Calculated properties

Task: estimate the r2SCAN+rVV10 result for KZr₂TaS₆ [P-31m].
Answer: volume of the unit cell (10 atoms) 260.9 Å³

Q: What does PBEsol give for Pt₃Pd [Cmmm]?
A: The volume of the unit cell (Z = 2) is 119.1 Å³.

Q: What does PET-OMat-S (machine-learned potential) give for ScNiGe [Pnma]?
A: The volume of the unit cell is 188.0 Å³ and the number of formula units Z is 4.

Q: What does r2SCAN+rVV10 give for Hg3V2O6 [P-1]?
A: The volume of the unit cell (11 atoms) is 164.9 Å³ and the volume per atom is 14.99 Å³.